First-principles data

Within PBEsol, CuHg₂AlSe₄ (I4̄) is found to have a unit cell volume (16 atoms) of 396.2 Å³. Ba₂CdSeO₆ (Fm3̄m) was studied in SCAN, where its cell volume V (40 atoms) equals 546.4 Å³ and its volume per atom equals 13.66 Å³. Within r2SCAN, UPdPt4 (F-43m) is found to have a unit cell volume (Z = 4) of 411.7 Å³ and a volume per atom of 17.15 Å³. SrRuRhAs2 (I-4m2) was studied in r2SCAN, where its unit cell volume equals 200.5 Å³ and its number of atoms in the cell equals 10. Hg2MgZn2S2Te3 (Pm) was studied in SevenNet-l3i5+D3(BJ) (machine-learned potential), where its unit cell volume (20 atoms) equals 558.4 Å³. Within r2SCAN+U, MgTa2O6 (Pc) is found to have a conventional cell volume of 215.3 Å³ and a number of atoms in the cell of 18. Within MACE-MPA-0 (machine-learned potential), V₄In₂CN (P3̄m1) is found to have a unit cell volume of 106.0 Å³, a number of formula units Z of 1 and a volume per atom of 13.24 Å³. Within PBE, AgPS₃ (C2/m) is found to have a volume of the unit cell of 509.0 Å³ and a number of formula units Z of 4. Within PBEsol, Ca2PI (P3m1) is found to have a unit cell volume of 127.2 Å³, a number of formula units Z of 1 and a volume per atom of 31.79 Å³. Within vdW-DF2, Ni₃Sn₄ (C2/m) is found to have a unit-cell volume of 288.4 Å³ and a number of formula units Z of 2. Mg₄AsBr₅ (P6̄2m) was studied in LDA, where its unit cell volume (10 atoms) equals 274.7 Å³ and its volume per atom equals 27.47 Å³. Within MEAM (force field), MgAl₂ (Fd3̄m) is found to have a cell volume (24 atoms) of 455.3 Å³.